First-principles data

SrMn2F6 in P-31m / r²SCAN+U / ab-plane effective electron mass: 0.53 m_e / electron effective mass along [001]: 0.57 m_e
La3Ag4In2 in C2/m / DFT (r2SCAN) / lightness (L*): 80 / CIE 1976 a* coordinate: 0.00 / CIE b*: 11 / metric chroma C*ab: 11
Sr2PdSi3 in Fmmm / DFT (r2SCAN) / 4d-projected electron count per Pd site in the occupied bands: 9.4 / Pd 4d-band center vs. EF (occupied states): -3.17 eV / 3p-projected electron count per Si site in the occupied bands: 3.3 / Si 3p-band center vs. EF (occupied states): -2.61 eV
BiAlBr6 in R-3 / DFT (r2SCAN) / strong optical absorption onset E_onset at 10 μm⁻¹: 3.040 eV / optical reflectance for 589 nm light: 19.62 % / RI at 589 nm: 2.590 / imaginary part of the refractive index at 589 nm: 0.000 / RI at 193 nm: 1.304
WPd6Pt2 in C2/m / DFT (r2SCAN) / plasma energy ħω_p: 3.80 eV / √⟨v_F²⟩: 3.48 ×10⁵ m/s / ρλ: 13.2 ×10⁻¹⁶ Ω m² / smallest principal plasma frequency: 3.28 eV / maximum plasma energy ħω_p: 4.11 eV / ρλ product along the best axis: 11.5 ×10⁻¹⁶ Ω m²
Mn1 Mo1 O6 Sr2 (001) in I4/m, No. 87, terminated by O over 2 Sr and, on the other side, terminated by MnMoO4 over O / r²SCAN+U / avg. surface energy γs: 1.08 J/m^2 / mean tensile surface stress averaged over in-plane directions: 1.6 N/m
Ni8 Zr1 in I4/mmm, No. 139, spin-polarized, FM / DFT-LDA / mean density of states in a window of roughly ±0.4 eV centred on EF: 1.520 states/eV per atom / spin polarization near EF: -21.84 % / maximum local spin moment: 0.248 μ_B
Al2 Ni9 W1 in P4/mmm, No. 123 / DFT (r2SCAN) / mean net atomic charge of W from Bader analysis: 0.86 e / mean net atomic charge of Ni from Bader analysis: -0.54 e / mean net atomic charge of Al from Bader analysis: 2.00 e